Crystal & Space group & Functional & Result \\
\hline
Ag$_{6}$Ca$_{5}$Sr & P2/m, #10 & r2SCAN & product of resistivity and electron mean free path along the least favourable axis 11.4 ×10⁻¹⁶ Ω m² \\
Sc3Pd4Cd & R-3m & r2SCAN & product of resistivity and electron mean free path along the least favourable axis 10.8 ×10⁻¹⁶ Ω m² \\
YMnRhGe2 & I-4m2 & r2SCAN & product of resistivity and electron mean free path along the least favourable axis 34.6 ×10⁻¹⁶ Ω m² \\
cerium diphosphide & P2$_{1}$/c, #14 & r2SCAN & product of resistivity and electron mean free path along the least favourable axis 186 ×10⁻¹⁶ Ω m²; spin polarization P of the electric current 9 % \\
BiZr$_{2}$Sc$_{2}$Sb & I4mm, #107 & r2SCAN & product of resistivity and electron mean free path along the least favourable axis 29.0 ×10⁻¹⁶ Ω m² \\
V$_{2}$GaTe$_{4}$ & C2/m, #12 & r2SCAN+rVV10 & product of resistivity and electron mean free path along the least favourable axis 125 ×10⁻¹⁶ Ω m² \\
Os$_{2}$SrP$_{2}$ & I4/mmm, #139 & r2SCAN & product of resistivity and electron mean free path along the least favourable axis 25.4 ×10⁻¹⁶ Ω m² \\
AgPtHf$_{4}$ & P4/mmm, #123 & r2SCAN & product of resistivity and electron mean free path along the least favourable axis 32.8 ×10⁻¹⁶ Ω m² \\
Mo$_{3}$Ba$_{2}$As$_{3}$ & P$\bar{6}$m2, #187 & r2SCAN & product of resistivity and electron mean free path along the least favourable axis 233 ×10⁻¹⁶ Ω m² \\
AlZrIr$_{2}$ & P4/mmm, #123 & r2SCAN & product of resistivity and electron mean free path along the least favourable axis 11.7 ×10⁻¹⁶ Ω m² \\
RhLa$_{2}$Te & R$\bar{3}$m, #166 & r2SCAN+rVV10 & product of resistivity and electron mean free path along the least favourable axis 21.2 ×10⁻¹⁶ Ω m² \\
Al$_{3}$Cu$_{7}$La$_{2}$ & P2/m, #10 & r2SCAN & product of resistivity and electron mean free path along the least favourable axis 16.9 ×10⁻¹⁶ Ω m² \\
platinum ditelluride & Pnma, #62 & r2SCAN+rVV10 & product of resistivity and electron mean free path along the least favourable axis 27.3 ×10⁻¹⁶ Ω m² \\
Cu$_{3}$Sr$_{5}$ & I4/mcm, #140 & r2SCAN & product of resistivity and electron mean free path along the least favourable axis 40.9 ×10⁻¹⁶ Ω m² \\
Y2CH2 & P-3m1 & r2SCAN & product of resistivity and electron mean free path along the least favourable axis 161 ×10⁻¹⁶ Ω m² \\
Sr$_{2}$LiGe$_{3}$ & Fddd, #70 & r2SCAN & product of resistivity and electron mean free path along the least favourable axis 251 ×10⁻¹⁶ Ω m² \\